Computed values

Fe2PdS4 (space group Imma, No. 74) was studied in HSE06+D3 (remark: the magnetic order is undecided), where its maximum local magnetic moment equals 3.51 μ_B.
Within r2SCAN, ScRe3Fe8Be4 (space group Pm-3m, No. 221) is found to have a maximum local magnetic moment of 2.34 μ_B, a volume magnetization μ0M of 0.00 T, an absolute spin polarisation at the Fermi level of 0.00 % and a min(E_non-FM) − EFM of -122 meV per magnetic atom.
Within r2SCAN, NiIrAsSe3 (space group Pc, No. 7) is found to have a maximum local magnetic moment of 1.16 μ_B, a volume magnetization μ0M of 0.00 T and a min(E_non-FM) − EFM of -86 meV per magnetic atom.
La2GaTe (space group Cmcm, No. 63) was studied in r2SCAN+rVV10, where its maximum local magnetic moment equals 0.12 μ_B, its volume magnetization μ0M equals 0.00 T, its absolute spin polarisation at the Fermi level equals 0.00 % and its min(E_non-FM) − EFM equals -6 meV per magnetic atom.
AgZn2(PO4)2 (space group I4cm, No. 108) was studied in r2SCAN, where its maximum local magnetic moment equals 0.41 μ_B, its volume magnetization μ0M equals 0.00 T and its min(E_non-FM) − EFM equals -62 meV per magnetic atom.
Within r2SCAN, Fe2GaSi (space group P4/mmm) (remark: the magnetic order is undecided) is found to have a maximum local magnetic moment of 0.15 μ_B, a volume magnetization μ0M of 0.07 T, an absolute spin polarisation at the Fermi level of 58 % and a min(E_non-FM) − EFM of 2 meV per magnetic atom.
Within r2SCAN, V3Te4 (space group C2/m, No. 12) (remark: the magnetic order is undecided) is found to have a maximum local magnetic moment of 2.31 μ_B, a volume magnetization μ0M of 0.48 T, an absolute spin polarisation at the Fermi level of 98 % and a min(E_non-FM) − EFM of 1 meV per magnetic atom.
Ti6VO12 (space group P1, No. 1) was studied in HSE06, where its maximum local magnetic moment equals 1.49 μ_B, its volume magnetization μ0M equals 0.00 T and its min(E_non-FM) − EFM equals -2 meV per magnetic atom.
Within r2SCAN+U, TiGeMoO6 (space group Pmn21, No. 31) is found to have a maximum local magnetic moment of 1.02 μ_B, a volume magnetization μ0M of 0.00 T and a min(E_non-FM) − EFM of -73 meV per magnetic atom.
Tm5In2Bi2 (space group Cmce, No. 64) was studied in r2SCAN (remark: 4f moments left out; the magnetic order is undecided), where its maximum local magnetic moment equals 0.09 μ_B, its volume magnetization μ0M equals 0.03 T, its absolute spin polarisation at the Fermi level equals 12 % and its min(E_non-FM) − EFM equals 2 meV per magnetic atom.
Within r2SCAN+U, MnGa2O4 (space group Fd-3m) is found to have a maximum local magnetic moment of 4.05 μ_B, a volume magnetization μ0M of 0.00 T and a min(E_non-FM) − EFM of -24 meV per magnetic atom. In the lab, it shows an ordered moment of 3.6 μB (cubic, for Mn, 4.2 K).
Within r2SCAN+rVV10, Fe3As2 (space group P-6m2) is found to have a maximum local magnetic moment of 2.80 μ_B, a volume magnetization μ0M of 1.25 T, an absolute spin polarisation at the Fermi level of 40 % and a min(E_non-FM) − EFM of 34.6 meV per magnetic atom.
Within r2SCAN, Cd3IrO6 (space group R-3, No. 148) (remark: the magnetic order is undecided) is found to have a maximum local magnetic moment of 1.04 μ_B and a volume magnetization μ0M of 0.00 T.
Within r2SCAN, MnCoAl2 (space group P4/mmm) (remark: the magnetic order is undecided) is found to have a maximum local magnetic moment of 2.95 μ_B, a volume magnetization μ0M of 0.60 T and an absolute spin polarisation at the Fermi level of 11 %.
LiYFe2Zr2N6 (space group Cm, No. 8) was studied in r2SCAN, where its maximum local magnetic moment equals 3.30 μ_B, its volume magnetization μ0M equals 0.00 T and its min(E_non-FM) − EFM equals -414 meV per magnetic atom.
Ba2MoN2 (space group I4/m) was studied in r2SCAN (remark: the magnetic order is undecided), where its maximum local magnetic moment equals 0.08 μ_B, its volume magnetization μ0M equals 0.05 T and its absolute spin polarisation at the Fermi level equals 23 %.